First-principles data

Compound & Space group & Theory & Remark & Result \\
\hline
Ca2CoO3 & Immm & DFT-r2SCAN & - & net magnetic moment 1.00 μB/formula unit \\
CaCo6Ga6 & Immm & DFT-r2SCAN & - & magnetic moment per formula unit 9.6 μB \\
MnCoF$_{6}$ & R$\bar{3}$, no. 148 & DFT-HSE06 & - & total magnetic moment 0.00 μB per formula unit \\
RbBiTh$_{2}$S$_{6}$ & C2/m, no. 12 & HSE06+D3 & - & total spin moment 0.00 μB per formula unit \\
K2Sr5O6 & R-3m & r2SCAN+rVV10 & - & net moment 0.00 μB/formula unit \\
CoTiRhSe$_{4}$ & Cm, no. 8 & BEEF-vdW & other calculations of this phase find no net moment & magnetic moment per formula unit 1.96 μB \\
CaCuIn$_{5}$ & P4/mmm, no. 123 & DFT-r2SCAN & - & net moment 0.00 μB/formula unit \\
Hf8B3Te6 & R-3m & r2SCAN+rVV10 & the magnetic order is undecided & net magnetic moment 0.86 μB/formula unit \\
MnFeCo$_{2}$Pb$_{2}$ & Pmc2$_{1}$, no. 26 & MGGAC & another spin order may be lower & net moment 9.42 μB/formula unit \\
NiAl & P213 & DFT-r2SCAN & - & total spin moment per formula unit 0.00 μB \\
RbK3Pd2C4 & P3m1 & r2SCAN+rVV10 & - & total spin moment 0.00 μB/formula unit \\
YAlSi$_{2}$ & P$\bar{3}$m1, no. 164 & DFT-r2SCAN & - & total magnetic moment 0.00 μB per formula unit \\
Lu$_{3}$IrAl$_{3}$Si$_{2}$ & P$\bar{6}$2m, no. 189 & DFT-PBE & - & net moment per formula unit 0.00 μB \\
Fe$_{2}$TaAl & Cm, no. 8 & DFT-r2SCAN & the magnetic order is undecided & total magnetic moment 0.00 μB/formula unit \\
CaYO(BO$_{3}$) & Pnma, no. 62 & DFT-r2SCAN & - & net moment 0.00 μB per formula unit \\
Na$_{2}$FeGaO$_{4}$ & R$\bar{3}$m, no. 166 & r2SCAN+U & the magnetic order is undecided & total spin moment per formula unit 5.00 μB \\
Zr$_{2}$(PO$_{4}$)$_{2}$(SO$_{4}$) & Pc, no. 7 & r2SCAN+rVV10 & - & magnetic moment per formula unit 0.00 μB \\
Cu$_{5}$O$_{6}$ & C2/m, no. 12 & r2SCAN+rVV10 & the magnetic order is undecided & net moment 0.00 μB per formula unit \\
cubic CoSe$_{2}$ & Pa$\bar{3}$, no. 205 & DFT-HSE06 & - & total spin moment 1.00 μB per formula unit \\
PbFe$_{4}$As$_{10}$O$_{22}$ & P$\bar{1}$, no. 2 & HISS & not the ground state & magnetic moment 20.00 μB/formula unit \\
BaLaInSe$_{4}$ & P2$_{1}$, no. 4 & r2SCAN+rVV10 & - & total spin moment 0.00 μB/formula unit \\
FeIn3 & P42/mnm & DFT-r2SCAN & - & total spin moment per formula unit 2.01 μB \\
CrFe$_{5}$Pd$_{2}$ & I4/mmm, no. 139 & DFT-PBEsol & doubtful; another spin order may be lower & net magnetic moment per formula unit 7.91 μB \\
Co$_{10}$Ni$_{3}$Pt$_{3}$ & Imm2, no. 44 & N12 & another spin order may be lower & net magnetic moment 19.32 μB/formula unit \\